We ran r2SCAN meta-GGA on the 189Os Mössbauer spectrum of Zr4Os2N (space group Fd-3m) and found that its isomer shift against a source of ¹⁸⁹Ir (Os) is -1.38 mm/s.
We ran r2SCAN meta-GGA on the 189Os nuclear gamma resonance (NGR) spectrum of Nb₂NiOsSn₂ (space group I4̄2d) and found that its isomer shift against a source of ¹⁸⁹Ir (Os) is -0.92 mm/s.